Simulation summary

r2SCAN+rVV10 shifted to the HSE06 gap run on C10H8CoN14 (C2/c) finished: long-wavelength index of refraction = 1.75, electronic contribution to the dielectric constant = 3.07, RI at 589 nm = 1.79, optical anisotropy Δn in the long-wavelength limit = 0.127, Δn at 589 nm = 0.138, Abbe number (ν_d) = 24